{"compound": "trigonal VSiGe", "space_group": "No. 153", "method": "r2SCAN", "unit cell volume [Å³]": 120.9, "number of formula units Z": 3, "volume per atom [Å³]": 13.43}
{"compound": "Na3Ba3AsSb2", "space_group": "P-62m", "method": "PBEsol", "unit cell volume [Å³]": 295.5, "number of formula units Z": 1}
{"compound": "hexagonal TiPdGe", "space_group": "No. 189", "method": "MACE-MPA-0 (machine-learned potential)", "volume of the conventional unit cell [Å³]": 141.9, "number of atoms in the cell": 9, "volume per atom [Å³]": 15.77}
{"compound": "Cd2SbI", "space_group": "I-42d", "method": "HSE06", "unit-cell volume [Å³]": 615.8, "number of formula units Z": 4}
{"compound": "NaRa2O6Br", "space_group": "Fm-3m", "method": "PBEsol", "unit cell volume (Z = 4) [Å³]": 573.2}
{"compound": "cubic Ho5Eu3Rh2Cd2", "space_group": "No. 216", "method": "PBE+U", "unit cell volume (Z = 8) [Å³]": 2708, "volume per atom [Å³]": 28.21}
{"compound": "CuMnS2", "space_group": "Pna21", "method": "PBE", "cell volume V (Z = 4) [Å³]": 303.2}
{"compound": "tetragonal MnFe2Ru", "space_group": "No. 139", "method": "r2SCAN", "cell volume V (8 atoms) [Å³]": 102.3, "volume per atom [Å³]": 12.79}
{"compound": "monoclinic HfZr3W2Re6", "space_group": "No. 8", "method": "r2SCAN", "unit-cell volume [Å³]": 421.9, "number of formula units Z": 2}
{"compound": "orthorhombic LaNi2Al3", "space_group": "No. 63", "method": "r2SCAN", "cell volume V (Z = 4) [Å³]": 418.8}
{"compound": "rhombohedral Ba4Mo2TcO12", "space_group": "No. 166", "method": "r2SCAN+U", "unit-cell volume (hexagonal axes, Z = 3) [Å³]": 881.2, "volume per atom [Å³]": 15.46}
{"compound": "Ca3GeO5", "space_group": "P63mc", "method": "r2SCAN", "unit cell volume [Å³]": 257.6, "number of formula units Z": 2}
{"compound": "triclinic C8H5BrN2O6", "space_group": "No. 2", "method": "rVV10", "unit cell volume [Å³]": 497.8, "number of formula units Z": 2}
{"compound": "hexagonal Mo3Pt2", "space_group": "No. 194", "method": "SevenNet-0 (machine-learned potential)", "unit cell volume (Z = 2) [Å³]": 184.6, "volume per atom [Å³]": 18.46}
{"compound": "rhombohedral RuNiAl4", "space_group": "No. 166", "method": "PBEsol", "unit cell volume (hexagonal axes, Z = 3) [Å³]": 283.2}
{"compound": "tetragonal NbNi8", "space_group": "No. 139", "method": "MACE-MPA-0 (machine-learned potential)", "volume of the unit cell [Å³]": 209.3, "number of atoms in the cell": 18}